At the r²SCAN level, NaO6SrWY [No. 4] shows a net moment per formula unit of 0.00 μB.

At the r²SCAN+rVV10 level, O3Pb2Rb2 [No. 199] shows a net moment per formula unit of 0.00 μB.

According to optB88-vdW+SOC, MnRu2Ti [No. 123] (remark: other calculations of this phase find no net moment) has a net moment per formula unit of 3.19 μB.

At the r²SCAN+rVV10 level, F2NaNbO2 [No. 7] shows a net moment per formula unit of 0.00 μB.

According to r²SCAN, VRuCoAg [Pmmm] (remark: doubtful; another spin order may be lower) has a net moment per formula unit of 0.86 μB.

At the PBEsol+SOC level, CCrFe2Sc [No. 123] (remark: another spin order may be lower) shows a net moment per formula unit of 2.32 μB.

According to r²SCAN, AlPdYb [No. 62] has a net moment per formula unit of 0.00 μB.

According to r²SCAN, Ga16Os7Zr6 [No. 107] has a net moment per formula unit of 0.00 μB.